First-principles data

compound & space group & method & remark & result \\
\hline
perovskite RbMnF$_3$ & Pm$\bar{3}$m, No. 221 & DFT (PBEsol) & - & cell volume 74.52 Å³; number of formula units Z 1 \\
(NH4)2(Br3)Br & P2221 & r²SCAN+rVV10 & - & cell volume (Z = 2) 415.8 Å³; volume per atom 14.85 Å³ \\
Ru$_2$VO$_6$ & Cmmm, No. 65 & DFT (PBEsol) & - & cell volume (Z = 4) 361.1 Å³ \\
NaInH$_2$O$_2$ & C2, No. 5 & DFT-LDA & doubtful & cell volume (12 atoms) 134.1 Å³; volume per atom 11.18 Å³ \\
YAgTe$_2$ & P3m1, No. 156 & DFT (r2SCAN) & - & cell volume (4 atoms) 127.4 Å³ \\
LiAs & P4/mmm, No. 123 & DFT (r2SCAN) & - & cell volume (2 atoms) 32.31 Å³ \\
ZrCo$_4$Sn & F$\bar{4}$3m, No. 216 & DFT (r2SCAN) & - & cell volume (24 atoms) 334.1 Å³ \\
Zr$_2$CuSi & P2$_1$/m, No. 11 & DFT (r2SCAN) & - & cell volume (8 atoms) 142.2 Å³ \\
NaSbTe$_2$ & C2/c, No. 15 & r²SCAN+rVV10 & - & cell volume (Z = 4) 516.5 Å³ \\
BeGaAlTe$_4$ & I$\bar{4}$, No. 82 & DFT (r2SCAN) & - & cell volume (Z = 2) 407.0 Å³; volume per atom 29.07 Å³ \\
cubic LaCoO$_3$ & Pm$\bar{3}$m, No. 221 & DFT (PBEsol) & - & cell volume (5 atoms) 54.06 Å³ \\
orthorhombic CMoN₂Nb₃ & Immm, orthorhombic & vdW-DF2 & - & cell volume (14 atoms) 176.7 Å³; volume per atom 12.62 Å³ \\